Calculated properties

When ZrNi4Zn8 (space group I4/mmm) is calculated with DFT-r2SCAN, the bandwidth of hyperbolic dispersion is 0.00 eV and the average interband contribution to Im(ε) in the 800–2500 nm range is 48.
When Y3Mg3PdAg2 (space group P-62m, hexagonal) is calculated with DFT-r2SCAN, the bandwidth of hyperbolic dispersion is 0.00 eV and the average interband contribution to Im(ε) in the 800–2500 nm range is 36.
We ran r2SCAN+rVV10 on AuSb2 (space group P-3m1, trigonal) and found that its bandwidth of hyperbolic dispersion is 0.00 eV and its average interband contribution to Im(ε) in the 800–2500 nm range is 57.
When Ba2Pt4GaSn3 (space group P-4m2, tetragonal) is calculated with DFT-r2SCAN, the bandwidth of hyperbolic dispersion is 0.00 eV and the average interband contribution to Im(ε) in the 800–2500 nm range is 38.